CoNiSi4 (P4/mmm) / r²SCAN+DMFT at 600 K with a fixed double counting, paramagnetic / DMFT gap in the paramagnetic phase 0.0 eV / DMFT mass enhancement 1.10 / maximum instantaneous local moment along a single axis (DMFT) 1.24 μ_B / largest screened local moment along one axis from paramagnetic DMFT 0.00 μ_B
Cd2Ge2As3P (C2), at 300 K / r²SCAN+rVV10 / wavenumber below which vibrational modes carry 50% of the heat current 28 cm^-1 / wavenumber below which vibrational modes carry 90% of the heat current 86 cm^-1
LiSr2TcH6 (lithium strontium technetium hydride) (P-3m1) / DFT-r2SCAN / rigidity modulus 22.8 GPa / Young's modulus E 57.1 GPa / Poisson's ratio (μ) 0.25 / calculated density 3.95 g/cm^3 / bulk modulus under hydrostatic loading 36.8 GPa / universal elastic anisotropy (AU) 4.3
CsRa2Nb3O10 (cesium radium niobium oxide) (P4/mmm) / DFT-r2SCAN / average volume per atom 16.1 A^3/atom
NbCoNiRh (Pmmm) / DFT-r2SCAN (remark: metallic, and in good metals electrons carry most of the heat) / B/G ratio 1.88 / compressional wave velocity 6.32 km/s / transverse elastic wave velocity vt 3.53 km/s / mean sound speed 3.92 km/s / ΘD 498 K / theoretical minimum κL 1.4 W/mK
wurtzite ZnO (P63mc), Mg on Zn's site next to S on O's site / DFT-HSE06 (remark: the host may rearrange around S_O(+2)) / E_bind (Mg_Zn⁰ + S_O²⁺ -> (Mg_Zn-S_O)²⁺, positive = bound) -0.34 eV
CdBr2 (cadmium bromide) (R-3m), nanosheet, N = 2 layers / HSE06+D3 / energy of cleavage 0.15 J/m2
C12H9EuN2O8 (Cc) / r²SCAN+rVV10 / avg. Bader charge (N) -1.33 e / avg. Bader charge (H) 0.40 e / avg. Bader charge (Eu) 2.20 e / avg. Bader charge (C) 0.58 e / avg. Bader charge (O) -1.26 e
zincblende GaP, Ru_i migration, q = 0, unpaired electrons: 2 / DFT-r2SCAN / activation energy for 3D migration 0.85 eV
ZnGaSnSb3 (zinc gallium tin antimonide) (Imm2) / r²SCAN+rVV10 / enthalpy of formation -0.09 eV atom⁻¹
Cs3CaV2O8 (cesium calcium vanadium oxide) (C2/m) / DFT-r2SCAN / ρλ product along the least favorable axis 333 ×10⁻¹⁶ Ω m² / current spin polarization -100 %
Fm-3m MgO(100) on Fm-3m Pt(100) / r²SCAN+rVV10 (remark: this method missed its lab check) / cross-plane DC dielectric constant of the film 9.81
CaSn3Se4 (calcium tin selenide) (Cmmm) / r²SCAN+rVV10 / computed fundamental gap including spin–orbit effects 0.09 eV
Zr3Ti2Si3 (zirconium titanium silicide) (Cmcm) / DFT-r2SCAN / unit cell dimension a 3.792 Å / lattice constant b 11.30 Å / unit cell dimension c 13.39 Å / calculated density 5.253 g/cm^3 / mean nearest-neighbor separation 2.601 Å / min. Zr–1NN distance 2.792 Å
V2O5 (vanadium oxide) (Cc), point defect H_i / r²SCAN with HSE06 band edges (remark: further charges may be stable) / E(+/0) - E_VBM 2.60 eV / E_CBM - E(+/0) 0.37 eV
intermetallic CrPd3Cu (C2/c) / DFT-r2SCAN / Pd–Cu nearest-neighbor distance 2.65 Å / Cr–Pd nearest-neighbor distance 2.66 Å
Ca2Sn3O8 (calcium tin oxide) (C2/m), uniaxial strain ∥ [010]: -2% / DFT-PBEsol / total energy per atom referenced to zero strain 3.044 meV atom⁻¹ / uniaxial normal stress (compression negative) -3.550 GPa
Dy3CuGeSe7 (P63), point defect F_Se, Wyckoff position 6c at (0.11, 0.26, 0.45), growth conditions giving the defect its lowest formation energy / r²SCAN with HSE06 band edges / energy of formation for net charge +1 with the electron chemical potential at the VBM 0.65 eV
Pd6Cu5Ge (palladium copper germanide) (Cmmm) / DFT-r2SCAN / ⟨ε2^inter⟩ (800–2500 nm) 38
intermetallic Y4PdGa3 (Pmm2) / DFT-r2SCAN / average Bader volume of Y 17.6 Å³ / average Bader volume of Pd 31.0 Å³ / average Bader volume of Ga 29.0 Å³
intermetallic WRh, slab cut parallel to the (110) plane, approximately 8 Å thick, {100} in cubic notation, with nickel replacing the outermost rhodium / DFT-r2SCAN / E_vac − EF 4.32 eV
intermetallic Y3Pt2ZnIn3 (P-62m) / DFT-r2SCAN / interband imaginary permittivity ε″ at 3 eV 14 / interband imaginary permittivity ε″ at 5 eV 6.7
Tl2CdMoF6 (Fm-3m) / r²SCAN+U / luminous transmittance T_lum for a 10 nm thin film 88 % / ⟨ε2^inter⟩ (800–2500 nm) 4.4
CsThMo2O8Cl (P21/c) / DFT-r2SCAN / Vzz(Cs) 4.59 ×10²¹ V/m² / η of the EFG at Cs 0.79 / size of the Cs NMR quadrupolar coupling CQ 0.381 MHz / highest nuclear quadrupole resonance frequency of cesium 0.076 MHz / Vzz(Th) 27.0 ×10²¹ V/m² / η of the EFG at Th 0.55
(In0.625Ga0.375)2O3 (R-3c), random-alloy phase / DFT-r2SCAN / ΔH_mix 41.3 meV atom⁻¹ / interaction parameter Ω 0.440 eV per shared site / calculated density 7.00 g/cm^3 / excess volume relative to Vegard's law 0.4 %
K3Ca2IrO6 (potassium calcium iridium oxide) (C2/m) / DFT-r2SCAN / computed Eg (direct) 0.45 eV / computed fundamental gap including spin–orbit effects 0.29 eV
Sr6GaN5 (strontium gallium nitride) (P63/mcm) / DFT-r2SCAN / energy offset between the first and second valence bands 0.00 eV
SrAlSi (strontium aluminum silicide) (P-6m2) / DFT-r2SCAN / resistivity temperature coefficient α at 300 K 0.36 % per K / specific electrical resistance at 77 K 9.2 μΩ·cm / electrical resistivity ρ at 300 K of a 8 nm wire oriented along the most favourable of the three axes 56 μΩ·cm / current-weighted electron mean free path at 300 K 4.1 nm / Drude relaxation time at 300 K 6.1 fs / electronic part of the thermal conductivity at 300 K derived from the electrical resistivity via the W–F law 15 W/mK
C20H14I2N4O2 (P-1) / r²SCAN+rVV10 / enthalpy of formation 0.07 eV atom⁻¹
Ag5PTe2S4 (Amm2), p-type carriers / r²SCAN with spin–orbit coupling (remark: The undoped crystal's own electrons and holes change the coefficient by 10 μV/K or more up to 10²⁰ per cm³ at 300 K, up to 10²¹ at 600 K and up to 10²¹ at 900 K, and the second set's often at heavier doping and lower temperature too. Those values, of which some even have their sign reversed, hang on the overlap, and on giving electrons and holes the same relaxation time. r2SCAN can close a real gap. HSE06 gives these bands a gap of 0.16 eV) / Seebeck coefficient α for a doping density of 1e+18/cm³ at 900 K -60 μV K⁻¹ / Seebeck coefficient α for a doping density of 1e+19/cm³ at 900 K -58 μV K⁻¹ / Seebeck coefficient α for a doping density of 1e+20/cm³ at 900 K -39 μV K⁻¹ / Seebeck coefficient α for a doping density of 1e+21/cm³ at 900 K 97 μV K⁻¹
C5H2Cl2N4 (P212121) / r²SCAN+rVV10 shifted to the HSE06 gap / lowest photon energy with direct absorption coefficient α_dir ≥ 1 μm⁻¹ 4.33 eV / computed offset of the absorption onset above the band gap 0.04 eV / lowest photon energy with direct absorption coefficient α_dir ≥ 10 μm⁻¹ 4.53 eV / direct absorption coefficient at 589 nm 0.00 per μm / ideal solar cell efficiency for a 0.5 μm thick absorber with direct absorption only 0.0 %
monoclinic CrCl3, calculated at 600 K / r²SCAN+U+rVV10 / lattice thermal conductivity κL of an individual 100 nm crystallite along the a axis 4.4 W/mK / lattice thermal conductivity along the b axis within a single 100 nm grain 4.2 W/mK / c-axis lattice thermal conductivity of a single 100 nm grain 0.95 W/mK